r2SCAN+D4 predicts that orthorhombic HgO has a cell volume of 130.7 Å³, a number of formula units Z of 4 and a volume per atom of 16.33 Å³. r2SCAN+U gives LiFe2F6 (space group C2, monoclinic) a cell volume (Z = 8) of 819.4 Å³.